- ZrPdP [P-62m]: r2SCAN+rVV10 cell volume V 143.0 Å³, number of atoms in the cell 9
- Li₃O [P3̄m1]: r2SCAN cell volume V (48 atoms) 543.8 Å³
- AgBC₄PN₃ [R3m]: PBEsol cell volume V (hexagonal axes) 598.8 Å³, number of formula units Z 3, volume per atom 19.96 Å³
- Rb₂InLuS₄ [P2/m]: optPBE-vdW cell volume V (8 atoms) 211.8 Å³
- Hf3NbRu4 [Pmmm]: r2SCAN cell volume V (8 atoms) 132.5 Å³
- ZrSn₃S₈ [R3̄m]: r2SCAN cell volume V (hexagonal axes, 36 atoms) 856.4 Å³, volume per atom 23.79 Å³
- In₃Ga₂Al₂P₇ [I4̄m2]: vdW-DF3-opt1 cell volume V 630.6 Å³, number of formula units Z 2
- GaAl₃N₄ [P4̄m2]: r2SCAN cell volume V 85.30 Å³, number of formula units Z 1
- D023 ZrAl3 [I4/mmm]: r2SCAN cell volume V 275.2 Å³, number of atoms in the cell 16
- NaInO2 [R3m]: r2SCAN cell volume V (hexagonal axes, Z = 3) 152.3 Å³
- TaW2S2Se4 [P3m1]: r2SCAN+D3(BJ) cell volume V (9 atoms) 186.0 Å³
- RuFe₂ZnC [P4/mmm]: MACE-MPA-0 (machine-learned potential) cell volume V 58.47 Å³, number of atoms in the cell 5
- AgMgAlS3 [C2221]: HSE06 cell volume V 528.7 Å³, number of formula units Z 4
- IrNiSi2 [Pmc21]: PET-OMat-S (machine-learned potential) cell volume V (Z = 2) 106.5 Å³
- LaAgTe [P4/nmm]: PBEsol cell volume V 169.1 Å³, number of atoms in the cell 6
- GaAlP₂ [P2₁/m]: GFN1-xTB (tight binding) cell volume V 184.4 Å³, number of formula units Z 2, volume per atom 23.05 Å³